compound, symmetry, theory, result
ordered Mg0.625Zn0.375, P63/mcm, DFT-r2SCAN, ε_2^inter(0.5 eV) 187; ε_2^inter(0.75 eV) 155; ε_2^inter(1 eV) 93; ε_2^inter(1.25 eV) 62; ε_2^inter(1.5 eV) 36; ε_2^inter(2 eV) 16
BaMgAs2, I4/mmm, r2SCAN+rVV10, ε_2^inter(3 eV) 4.3; ε_2^inter(5 eV) 11
Nb5W2, I4/mmm, DFT-r2SCAN, ε_2^inter(0.5 eV) 67; ε_2^inter(0.75 eV) 32; ε_2^inter(1 eV) 22; ε_2^inter(1.25 eV) 20; ε_2^inter(1.5 eV) 21; ε_2^inter(2 eV) 23
Y2IrPdC, P4/mmm, DFT-r2SCAN, ε_2^inter(3 eV) 9.2; ε_2^inter(5 eV) 7.2
CrNi, P4/mmm, DFT-r2SCAN, ε_2^inter(0.5 eV) 50; ε_2^inter(0.75 eV) 44; ε_2^inter(1 eV) 40; ε_2^inter(1.25 eV) 39; ε_2^inter(1.5 eV) 24; ε_2^inter(2 eV) 35
TiMnCo2Pt2Al2, P-4m2, DFT-r2SCAN, ε_2^inter(3 eV) 19; ε_2^inter(5 eV) 8.9
BaMgPd, Cmcm, r2SCAN+rVV10, ε_2^inter(3 eV) 7.4; ε_2^inter(5 eV) 3.0
HfNbCAs, P-3m1, DFT-r2SCAN, ε_2^inter(3 eV) 14; ε_2^inter(5 eV) 11
LaYSc2S4, P2/m, DFT-r2SCAN, ε_2^inter(0.5 eV) 32; ε_2^inter(0.75 eV) 7.8; ε_2^inter(1 eV) 3.7; ε_2^inter(1.25 eV) 2.5; ε_2^inter(1.5 eV) 2.3; ε_2^inter(2 eV) 1.9
MnCr2SbO8, Cmmm, r2SCAN+U, ε_2^inter(0.5 eV) 9.6; ε_2^inter(0.75 eV) 4.2; ε_2^inter(1 eV) 2.7; ε_2^inter(1.25 eV) 1.8; ε_2^inter(1.5 eV) 1.2; ε_2^inter(2 eV) 0.74
Ir2TaAl, P4/mmm, DFT-r2SCAN, ε_2^inter(3 eV) 19; ε_2^inter(5 eV) 12
ZrPd5Ga2, I4/mmm, DFT-r2SCAN, ε_2^inter(0.5 eV) 22; ε_2^inter(0.75 eV) 27; ε_2^inter(1 eV) 31; ε_2^inter(1.25 eV) 27; ε_2^inter(1.5 eV) 20; ε_2^inter(2 eV) 24
BaMg2In2, P4/mmm, DFT-r2SCAN, ε_2^inter(3 eV) 10; ε_2^inter(5 eV) 3.1
ZrPdCuAl, P-3m1, DFT-r2SCAN, ε_2^inter(0.5 eV) 37; ε_2^inter(0.75 eV) 36; ε_2^inter(1 eV) 24; ε_2^inter(1.25 eV) 18; ε_2^inter(1.5 eV) 14; ε_2^inter(2 eV) 19
Sc2ZrAl, I4/mmm, DFT-r2SCAN, ε_2^inter(3 eV) 13; ε_2^inter(5 eV) 5.4
ordered Ta0.5Nb0.5Ir3, P4/mmm, DFT-r2SCAN, ε_2^inter(3 eV) 41; ε_2^inter(5 eV) 14
Sr2NiPt3Al4, P-4m2, DFT-r2SCAN, ε_2^inter(3 eV) 5.6; ε_2^inter(5 eV) 4.6
CaLaBr4, C2/c, r2SCAN+rVV10, ε_2^inter(0.5 eV) 0.93; ε_2^inter(0.75 eV) 0.69; ε_2^inter(1 eV) 0.57; ε_2^inter(1.25 eV) 0.63; ε_2^inter(1.5 eV) 1.3; ε_2^inter(2 eV) 2.7
Ba2Ag4AuZn3, P-4m2, DFT-r2SCAN, ε_2^inter(0.5 eV) 48; ε_2^inter(0.75 eV) 40; ε_2^inter(1 eV) 35; ε_2^inter(1.25 eV) 28; ε_2^inter(1.5 eV) 19; ε_2^inter(2 eV) 19
ScMg3Pt4, Pmma, DFT-r2SCAN, ε_2^inter(0.5 eV) 52; ε_2^inter(0.75 eV) 32; ε_2^inter(1 eV) 27; ε_2^inter(1.25 eV) 29; ε_2^inter(1.5 eV) 30; ε_2^inter(2 eV) 16
La2PdZn, P21/m, DFT-r2SCAN, ε_2^inter(3 eV) 8.3; ε_2^inter(5 eV) 4.5
Sr2ZnSi, P21/m, DFT-r2SCAN, ε_2^inter(0.5 eV) 13; ε_2^inter(0.75 eV) 13; ε_2^inter(1 eV) 15; ε_2^inter(1.25 eV) 21; ε_2^inter(1.5 eV) 27; ε_2^inter(2 eV) 14
MnCoNiGa, F-43m, DFT-r2SCAN, ε_2^inter(0.5 eV) 5.3; ε_2^inter(0.75 eV) 4.2; ε_2^inter(1 eV) 6.8; ε_2^inter(1.25 eV) 9.1; ε_2^inter(1.5 eV) 11; ε_2^inter(2 eV) 24
RhNb3Te6, P6322, DFT-r2SCAN, ε_2^inter(0.5 eV) 27; ε_2^inter(0.75 eV) 22; ε_2^inter(1 eV) 17; ε_2^inter(1.25 eV) 20; ε_2^inter(1.5 eV) 15; ε_2^inter(2 eV) 12